ZnInMoO4 (Imma) by r2SCAN+U → one-dimensional r.m.s. amplitude of vibration of zinc atoms at 298 K 0.077 Å, one-dimensional r.m.s. amplitude of vibration of indium atoms at 298 K 0.067 Å, one-dimensional r.m.s. amplitude of vibration of molybdenum atoms at 298 K 0.062 Å, one-dimensional r.m.s. amplitude of vibration of oxygen atoms at 298 K 0.074 Å
Sr₃AlSb₃ (Cmce) by r2SCAN+rVV10 → one-dimensional r.m.s. amplitude of vibration of strontium atoms at 298 K 0.116 Å, one-dimensional r.m.s. amplitude of vibration of aluminum atoms at 298 K 0.103 Å, one-dimensional r.m.s. amplitude of vibration of antimony atoms at 298 K 0.107 Å
iron orthoniobate (C2/m) by r2SCAN+U → one-dimensional r.m.s. amplitude of vibration of iron atoms at 298 K 0.067 Å, one-dimensional r.m.s. amplitude of vibration of niobium atoms at 298 K 0.060 Å, one-dimensional r.m.s. amplitude of vibration of oxygen atoms at 298 K 0.087 Å
Mn₃SnC (Pm3̄m) by r2SCAN → one-dimensional r.m.s. amplitude of vibration of manganese atoms at 298 K 0.079 Å, one-dimensional r.m.s. amplitude of vibration of tin atoms at 298 K 0.076 Å, one-dimensional r.m.s. amplitude of vibration of carbon atoms at 298 K 0.072 Å